* Heusler TiFe2Sn: DFT-LDA volume of the unit cell (Z = 4) 208.1 Å³, volume per atom 13.01 Å³
* silver indium telluride chalcopyrite: DFT-LDA volume of the unit cell (Z = 4) 512.2 Å³
* RbLiNa2SeS (Imm2): r2SCAN+SOC volume of the unit cell (24 atoms) 639.7 Å³
* CsScBiH (P3m1): DFT (PBEsol) volume of the unit cell 133.7 Å³, number of atoms in the cell 4
* wurtzite cadmium sulfide: DFT (r2SCAN) volume of the unit cell 101.6 Å³, number of atoms in the cell 4
* GaAlAsP (I2_12_12_1): PET-MAD-S 1.6 (machine-learned potential) volume of the unit cell 345.6 Å³, number of formula units Z 4
* oldhamite (calcium sulfide): DFT (PBE) volume of the unit cell (8 atoms) 188.4 Å³
* KNa5Sb2 (P3m1): DFT (PBEsol) volume of the unit cell 246.6 Å³, number of formula units Z 1